* Sc3Hf3FeTe2 (space group Amm2): r²SCAN field gradient Vzz (Fe) 4.63 ×10²¹ V/m², field gradient's asymmetry (Fe) 0.62, field gradient Vzz (Te) -12.2 ×10²¹ V/m², field gradient's asymmetry (Te) 0.17
* AlAsCuO5 (space group P21/c): r²SCAN mean Bader charge (Cu) 1.27 e, mean Bader charge (Al) 2.58 e, mean Bader charge (As) 2.89 e, mean Bader charge (O) -1.35 e
* AuCu4La (space group F-43m): r²SCAN volume 16 Å³/atom
* AuCu3Sn4 (space group C2/m), ε_biax = -1.6% in the (100) plane: GGA-PBEsol calculated band gap 0.0 eV